First-principles data

We ran PBE on NbCrC in P3m1 and found that its unit cell volume is 36.04 Å³ and its number of atoms in the cell is 3. We ran PBEsol on Hg2STe in R3m and found that its unit cell volume (hexagonal axes) is 359.3 Å³ and its number of formula units Z is 3. When Sn₄S₄SeTe₃ in Pm is calculated with r2SCAN+D3(BJ), the cell volume (12 atoms) is 342.0 Å³. When Cs2BaInBr5 in Cmc21 is calculated with r2SCAN+rVV10, the cell volume V (36 atoms) is 1469 Å³. We ran PET-OMAD-S (machine-learned potential) on LuSbO₄ in Cmmm and found that its unit cell volume (12 atoms) is 156.5 Å³. We ran r2SCAN on Y₃Ir₂PtZn₃ in P6̄2m and found that its volume of the conventional unit cell (Z = 1) is 171.5 Å³. When wurtzite InAs in P63mc is calculated with PBEsol, the volume of the unit cell is 113.0 Å³, the number of formula units Z is 2 and the volume per atom is 28.25 Å³. We ran r2SCAN+rVV10 on Pa₂O₂SeS₂ in R3̄m and found that its cell volume (hexagonal axes, Z = 3) is 408.2 Å³. We ran PBEsol on CaMnF₆ in R3̄ and found that its unit cell volume (hexagonal axes, 24 atoms) is 344.4 Å³ and its volume per atom is 14.35 Å³. When gallium monophosphide (GaP) in R3̄m is calculated with PBE, the cell volume (hexagonal axes, 12 atoms) is 251.9 Å³. When BaNiSn3 in I4mm is calculated with PBE, the conventional cell volume (10 atoms) is 262.0 Å³. When europium diselenide (EuSe₂) in P4/nmm is calculated with MACE-MPA-0 (machine-learned potential), the volume of the unit cell (Z = 2) is 152.6 Å³ and the volume per atom is 25.44 Å³. We ran r2SCAN on In₄GaN₅ in R3̄m and found that its conventional cell volume (hexagonal axes, 30 atoms) is 359.0 Å³. We ran r2SCAN on FeIrSi8 in Cmmm and found that its cell volume is 300.2 Å³, its number of formula units Z is 2 and its volume per atom is 15.01 Å³. We ran SevenNet-0 (machine-learned potential) on CdPb₄S₄Se in R3m and found that its volume of the conventional unit cell (hexagonal axes, 30 atoms) is 789.6 Å³. When ScSb₃Se₄S₂ in Pm is calculated with HSE06+D3, the volume of the unit cell is 262.4 Å³ and the number of atoms in the cell is 10. We ran PET-OMat-S (machine-learned potential) on BeGeAs₂ in R3m and found that its cell volume V (hexagonal axes, Z = 3) is 244.7 Å³. When CuZnO₂ in P4̄m2 is calculated with LDA, the cell volume V is 44.93 Å³ and the number of atoms in the cell is 4. When nickel monogermanide (NiGe) in P6/mmm is calculated with r2SCAN, the unit cell volume is 83.40 Å³ and the number of atoms in the cell is 6. We ran SevenNet-0 (machine-learned potential) on wurtzite cadmium monosulfide in P6₃mc and found that its unit cell volume (Z = 2) is 105.1 Å³. When gamma-PdCl2 in P21/c is calculated with HSE06+D3, the cell volume (6 atoms) is 129.2 Å³. When NaSr₂O₆Cl in Fm3̄m is calculated with PBEsol, the cell volume V (40 atoms) is 461.6 Å³ and the volume per atom is 11.54 Å³. When TiRu7 in P-6m2 is calculated with r2SCAN, the unit cell volume is 110.2 Å³ and the number of formula units Z is 1. When ThCr2Si2-type BaPd2As2 in I4/mmm is calculated with AM05, the unit-cell volume is 205.5 Å³, the number of atoms in the cell is 10 and the volume per atom is 20.55 Å³. When Zn₁₅In₂P₁₂ in F222 is calculated with r2SCAN, the volume of the conventional unit cell (Z = 8) is 4505 Å³. We ran HSE06 on CaZrSb2 in Cm and found that its unit cell volume (Z = 2) is 228.3 Å³. We ran SevenNet-l3i5 (machine-learned potential) on scandium orthotantalate (ScTaO₄) in I4̄m2 and found that its unit-cell volume is 162.5 Å³ and its number of formula units Z is 2. We ran r2SCAN on copper zinc tin sulphide (Cu₂ZnSnS₄) in Fmm2 and found that its conventional cell volume (32 atoms) is 633.6 Å³. We ran r2SCAN+rVV10 on Cu₅Ga₃Te₆I₂ in I4̄3m and found that its unit cell volume is 1721 Å³, its number of atoms in the cell is 64 and its volume per atom is 26.89 Å³. We ran r2SCAN on hexagonal diamond elemental tin in P6₃/mmc and found that its volume of the unit cell (4 atoms) is 141.5 Å³ and its volume per atom is 35.37 Å³. We ran r2SCAN+rVV10 on MgCoSe₃ in C2/m and found that its conventional cell volume (Z = 4) is 389.8 Å³. We ran PET-OMat-S (machine-learned potential) on CoGa2O6 in Pnnm and found that its unit cell volume (18 atoms) is 190.2 Å³.